Calculated properties

With r2SCAN, we obtain for Sr2Mg5Zn12 (R-3m, No. 166) a ΔH_f of -0.14 eV atom⁻¹.
Calculations on Si2BP (I-42d, No. 122) with r2SCAN+rVV10 yield a shear modulus G of 106 GPa and a Young's modulus of 248 GPa.
Calculations on Ga8Al3 (C2/m, No. 12) with r2SCAN yield a stiffness coefficient c44 of 10.5 GPa, a stiffness coefficient c55 of 9.5 GPa, a stiffness coefficient c66 of 3.6 GPa, a stiffness coefficient c15 of -4.8 GPa, a stiffness coefficient c25 of 2.9 GPa and a stiffness coefficient c35 of 3.2 GPa.
Calculations on the (110) surface of CsVSe3 (C2221) (19.4 Å film) with HISS (remark: doubtful: it includes the strain energy of another functional's geometry) yield a surface energy per unit area of 0.11 J/m^2.